Task: estimate the DFT-PBEsol result for Zr2TiN (space group Immm).
Answer: heat of formation -1.04 eV/atom

Q: What does BLYP give for SrLaPt2Zn2 (space group P-3m1, No. 164)?
A: The heat of formation is -1.01 eV/atom.

Task: estimate the LAK result for Ca2PdAu3Ga2 (space group P3m1, No. 156) (remark: doubtful: it includes the strain energy of another functional's geometry).
Answer: heat of formation -0.60 eV/atom

Q: What does DFT-r2SCAN give for Fe2Pt8Cu (space group C2/m, No. 12)?
A: The heat of formation is -0.21 eV/atom.

Q: What does DFT-r2SCAN give for Cd3BeSe4 (space group P-43m, No. 215)?
A: The heat of formation is -0.77 eV/atom.

Task: estimate the PBEsol+D3(BJ) result for Ca3AlO (space group Pm-3m, No. 221).
Answer: heat of formation -1.41 eV/atom

Q: What does DFT-r2SCAN give for Mg14CoSn (space group P-6m2, No. 187)?
A: The heat of formation is 0.04 eV/atom.

Q: What does DFT-r2SCAN give for BaRh5P3 (space group Cmcm, No. 63)?
A: The heat of formation is -0.86 eV/atom.

Task: estimate the DFT-PBEsol result for SrCrF6 (space group R-3m).
Answer: heat of formation -3.05 eV/atom

Q: What does DFT-r2SCAN give for PdCrIrO6 (space group P-31c, No. 163)?
A: The heat of formation is -1.13 eV/atom.

Q: What does DFT-r2SCAN give for Sr3Cu3(PO4)4 (space group C2/c, No. 15)?
A: The heat of formation is -2.43 eV/atom.

Q: What does r2SCAN+U+rVV10 give for KSn2VBr8 (space group P-1)?
A: The heat of formation is -1.07 eV/atom.

Q: What does DFT-r2SCAN give for SrFeIrO6 (space group C2, No. 5)?
A: The heat of formation is -1.53 eV/atom.

Task: estimate the DFT-HSE06 result for Rb4CdAs2 (space group R-3m, No. 166).
Answer: heat of formation -0.45 eV/atom

Task: estimate the OFR2 result for Ag3CuIn2 (space group Amm2, No. 38) (remark: doubtful: it includes the strain energy of another functional's geometry).
Answer: heat of formation -0.01 eV/atom

Q: What does TM give for MgSc3Ni2 (space group P4/mmm, No. 123) (remark: doubtful: it includes the strain energy of another functional's geometry)?
A: The heat of formation is -0.30 eV/atom.

Q: What does DFT-r2SCAN give for ThGeO4 (space group I41/amd)?
A: The heat of formation is -3.02 eV/atom.

Task: estimate the DFT-HSE06 result for LaZnPN (space group R3m, No. 160).
Answer: heat of formation -0.68 eV/atom

Task: estimate the DFT-r2SCAN result for Ni2Ag2SnSb (space group P4mm, No. 99).
Answer: heat of formation 0.08 eV/atom

Q: What does DFT-HSE06 give for CaZrN2O8 (space group P-3, No. 147) (remark: doubtful: it includes the strain energy of another functional's geometry)?
A: The heat of formation is -1.29 eV/atom.

Q: What does r2SCAN+U give for CaLaCuFeO6 (space group Pc, No. 7)?
A: The heat of formation is -2.27 eV/atom.

Task: estimate the r2SCAN+rVV10 result for sodium monouranate (Na2UO4) (space group P2/m, No. 10).
Answer: heat of formation -2.80 eV/atom
Experimentally, Na2UO4 (α, Pbam) has a formation enthalpy of -452.5 kcal/mol, or -2.803 eV/atom (298 K).

Task: estimate the r2SCAN+rVV10 result for SrPb4Te5 (space group R-3m, No. 166).
Answer: heat of formation -0.79 eV/atom

Task: estimate the DFT-r2SCAN result for Y4Sn2C (space group I4/mmm, No. 139).
Answer: heat of formation -0.83 eV/atom

Q: What does DFT-r2SCAN give for ZrMo3B2C2 (space group Amm2, No. 38)?
A: The heat of formation is -0.49 eV/atom.

Task: estimate the DFT-r2SCAN result for Ti3C2P (space group P63/mmc, No. 194).
Answer: heat of formation -1.09 eV/atom

Q: What does DFT (LDA) give for Mg2Y3In (space group P-3m1, No. 164)?
A: The heat of formation is -0.30 eV/atom.

Task: estimate the r2SCAN+rVV10 result for C9H8ClNO3 (space group P-1, No. 2).
Answer: heat of formation -0.24 eV/atom

Q: What does r2SCAN+rVV10 give for a random mixed crystal of In3Te3Se (space group R-3m, No. 166)?
A: The heat of formation is -0.46 eV/atom.

Task: estimate the DFT-r2SCAN result for Am(OH)2Cl (space group P21/m, No. 11).
Answer: heat of formation -2.05 eV/atom

Task: estimate the DFT-PBEsol result for BaAg2InSe4 (space group I-42m, No. 121).
Answer: heat of formation -0.72 eV/atom

Task: estimate the DFT-PBEsol result for LuCo3CuC (space group P6/mmm, No. 191).
Answer: heat of formation -0.27 eV/atom